compound	symmetry	case	theory	remark	result
tetragonal intermetallic BaMg₂PtAu	I4mm	-	r²SCAN	-	bulk elastic modulus 59 GPa
Fm-3m Au(111) on R-3m Al4C3(0001)	-	-	r2SCAN+rVV10 with HSE06 band edges	this method failed a lab check: a barrier's change between two metals on one substrate	n-type SBH 1.32 eV; p-type SBH 0.824 eV
tetragonal intermetallic SrCuPtSn₂	I4̄m2	-	GGA-PBEsol	-	E_form -0.5 eV/atom
tetragonal CN₃Nb₂V₂	P4mm	with the lattice vectors of Ti₂Nb₂CN₃	r2SCAN+rVV10	-	mean density of states in a window of roughly ±0.2 eV centred on EF 0.738 states/eV per atom
orthorhombic cesium samarium cadmium telluride CsSmCdTe₃	Cmcm	-	r2SCAN and r2SCAN+rVV10	-	static dielectric constant ε0 12
Sc6Rh5	Immm	-	r²SCAN	-	modulus of rigidity (G) 49.0 GPa; Young's modulus (Y) 130 GPa; Poisson's ratio (μ) 0.33; crystallographic density Dx 6.64 g/cm^3; modulus of hydrostatic compression 125 GPa; AU 0.53
monoclinic AsKSe₂	Cc	based on the r²SCAN-rVV10 crystal structure	HLE17	-	calculated bandgap energy 1.9 eV
CdIn2NpCl8	P2/m	-	r2SCAN+rVV10	-	E_above_hull 145 meV/atom; cohesive energy (E_coh) 3.39 eV/atom; crystallographic density Dx 3.94 g/cm^3; ΔHf (incl. SOC) -1.552 eV/atom